* mercury chromite (Fd-3m): r²SCAN+U mean local plus induced spin moment per Cr atom 3 Bohr magnetons
* CdIrF₆ (R-3): DFT (r2SCAN) mean local plus induced spin moment per Ir atom 1 Bohr magnetons
* AgCrTiS₄ (I2₁2₁2₁): DFT (r2SCAN) mean local plus induced spin moment per Cr atom 3 Bohr magnetons
* Ba3Fe2O5Br2 (I213): DFT (r2SCAN) mean local plus induced spin moment per Fe atom 4.68 Bohr magnetons
* Na₂AgMgF₆ (P2₁/c): DFT (r2SCAN) mean local plus induced spin moment per Ag atom 1 Bohr magnetons
* MoPt₆Al (P4/mmm): DFT (r2SCAN) mean local plus induced spin moment per Mo atom 1.21 Bohr magnetons
* CdFe(SO₄)₂ (C2/m): r²SCAN+U mean local plus induced spin moment per Fe atom 4 Bohr magnetons
* CoMnCr₂O₆ (R3): DFT (r2SCAN) mean local plus induced spin moment per Co atom 2.88 Bohr magnetons, mean local plus induced spin moment per Mn atom 3.07 Bohr magnetons